DFT results

SevenNet-0 (machine-learned potential) run on monoclinic SrCaSe4 (space group P2/c) finished: V/N = 29.0 Å^3/atom
r2SCAN run on Hf2Fe3Ru (space group P63/mmc) finished: lightness (L*) = 81, a* = 1, CIELAB b* = 2, CIELAB chroma C* = 3
r2SCAN run on monoclinic La2RuGe (space group P2_1/m) finished: R(450 nm) = 51 %, R(550 nm) = 51 %, R(633 nm) = 53 %, R(650 nm) = 53 %
r2SCAN run on hexagonal MnRhGe (space group P6_3/mmc) finished: (ρλ)_max (worst transport axis) = 10.9 ×10⁻¹⁶ Ω m², degree of transport spin polarisation = 16 %
r2SCAN run on orthorhombic TaFeP (space group Pnma) finished: maximum phonon energy = 56 meV
r2SCAN + SOC run on orthorhombic RuGa2 (space group Fddd), free holes (remark: The undoped crystal's own electrons and holes change the coefficient by 10 μV/K or more up to 10¹⁹ per cm³ at 600 K and up to 10¹⁹ at 900 K, and the second set's often at heavier doping and lower temperature too. Those values hang on the gap, and on giving electrons and holes the same relaxation time. HSE06 gives these bands a gap of 0.59 eV) finished: S at carrier concentration 1e+18 cm⁻³ and T = 900 K = 143 μV/K, S at carrier concentration 1e+19 cm⁻³ and T = 900 K = 164 μV/K, S at carrier concentration 1e+20 cm⁻³ and T = 900 K = 149 μV/K
r2SCAN+rVV10 with HSE06 band edges run on monoclinic ZrS3(001)/trigonal CaMg2As2(0001) heterointerface finished: valence band step from CaMg2As2 to ZrS3 = -1.61 eV, conduction band step from CaMg2As2 to ZrS3 = -1.49 eV
r2SCAN+rVV10 run on orthorhombic ZrGeTe4 (space group Cmc2_1), at 300 K finished: lattice thermal conductivity = 3.7 W m-1 K-1, isotope-pure lattice thermal conductivity (LTC) = 3.8 W m-1 K-1, lattice thermal conductivity including grain-boundary scattering (100 nm grains) = 2.3 W m-1 K-1, lattice thermal diffusivity = 2.8 mm²/s, ρc_v = 1.34 MJ/(m³ K), specific-heat-weighted anharmonic phonon linewidth in percent of frequency = 1.4